Computed values

| compound | symmetry | system | method | remark | result |
|---|---|---|---|---|---|
| orthorhombic hafnium titanium oxide HfTi2O | Cmmm | - | r²SCAN | - | elastic constant (C11) 292 GPa; elastic constant (C12) 86.5 GPa; elastic constant (C13) 59.7 GPa; elastic constant (C22) 345 GPa; elastic constant (C23) 97.4 GPa; elastic constant (C33) 335 GPa |
| film of Ti3Cd on Al2O3 | - | - | r²SCAN | a learned potential made the glass | work function of the parted electrode 3.63 eV; unrelaxed work of separation 2.07 J/m² |
| FeIrS4 | P21/c | - | r²SCAN | - | field gradient Vzz (Fe) -2.93 ×10²¹ V/m²; field gradient's asymmetry (Fe) 0.24 |
| orthorhombic K4H3Cl | Cmmm | - | HSE06 | - | calculated least direct gap 4.75 eV; calculated band gap with spin-orbit coupling 4.75 eV |
| a-Te0.67Ge0.25Ga0.08 | - | - | r2SCAN+rVV10 | a learned potential made the glass; this method failed its lab check; its conductivities tend to be low | Allen-Feldman thermal conductivity (600 K) 0.136 W/(m K) |
| orthorhombic Y6MgAg5 intermetallic | Immm | - | r²SCAN | - | reflectance (450 nm) 38 %; reflectance (550 nm) 45 %; reflectance (633 nm) 49 %; reflectance (650 nm) 50 % |
| Sr2ZnGa | P21/m | - | r²SCAN | - | elastic constant (C44) 22.7 GPa; elastic constant (C55) 10.4 GPa; elastic constant (C66) 16.7 GPa; elastic constant (C15) 7.4 GPa; elastic constant (C25) 4.1 GPa; elastic constant (C35) -9.9 GPa |
| monoclinic MnICl | P21/c | - | r2SCAN+U+rVV10 shifted to the HSE06 gap | - | onset of direct absorption at 1 per μm 4.51 eV; calculated onset above band gap 0.80 eV; onset of direct absorption at 10 per μm 4.83 eV; direct absorption at 589 nm 0.00 per μm; efficiency of an ideal solar cell 0.5 μm thick by direct absorption 0.0 % |
| tetragonal ZnGeN2 | P-4m2 | temperature: 300 | Boltzmann equation in PET-MAD, on a structure that the potential relaxed and DFT didn't | - | mean lattice thermal conductivity at 300 K by the Boltzmann equation in a learned potential 71.84 W/(m K); lattice thermal conductivity in its best direction at 300 K by the Boltzmann equation in a learned potential 75.82 W/(m K); lattice thermal conductivity in its worst direction at 300 K by the Boltzmann equation in a learned potential 63.90 W/(m K); ratio of the best direction's lattice thermal conductivity to the worst's at 300 K by the Boltzmann equation in a learned potential 1.19; mean lattice thermal conductivity with one isotope of each element at 300 K by the Boltzmann equation in a learned potential 85.65 W/(m K); mean width of the phonons, as a share of their frequency, at 300 K by the Boltzmann equation in a learned potential 0.45 % |
| orthorhombic lead zinc selenide PbZn4Se5 | Imm2 | - | PET-OMat-S+D3(BJ) (machine-learned potential) | - | formation energy -0.55 eV per atom |
| monoclinic ordered SiS0.5Se1.5 | C2 | - | PBEsol | - | static dielectric constant 8.8 |
| orthorhombic sodium copper tin oxide NaCuSnO3 | Pnma | - | r²SCAN | - | quadrupole coupling size (Cu) 46.9 MHz; highest NQR line (Cu) 23.5 MHz; field gradient Vzz (Sn) 9.94 ×10²¹ V/m²; field gradient's asymmetry (Sn) 0.89 |